DFT results

tetragonal Au1 Ga2 Li1 Te4 (I4̄) / phonons at Γ and the response to a field (r2SCAN+rVV10) / DC dielectric constant specified in the AMSET settings 12.3 / effective energy of the polar optical phonons 16 meV
chalcopyrite cadmium silicon arsenide / phonons at Γ and the response to a field (r2SCAN) / DC dielectric constant specified in the AMSET settings 13.9 / effective energy of the polar optical phonons 26 meV
KBaBiUO7 (Imma), temperature: 900, bands: hse06, carriers: electrons, doping: 19 / phonons at Γ and the response to a field (r2SCAN) / DC dielectric constant specified in the AMSET settings 15.3 / effective energy of the polar optical phonons 44 meV
tetragonal Ge1 P4 Sn1 Zn2 (I4̄) / phonons at Γ and the response to a field (r2SCAN) / DC dielectric constant specified in the AMSET settings 12.6 / effective energy of the polar optical phonons 42 meV
tetragonal As2 Be1 (I4₁22) / phonons at Γ and the response to a field (r2SCAN) / DC dielectric constant specified in the AMSET settings 19.0 / effective energy of the polar optical phonons 49 meV
monoclinic Al2 Au3 Cu1 Ga2 Te8 (P2) / phonons at Γ and the response to a field (r2SCAN) / DC dielectric constant specified in the AMSET settings 15.2 / effective energy of the polar optical phonons 14 meV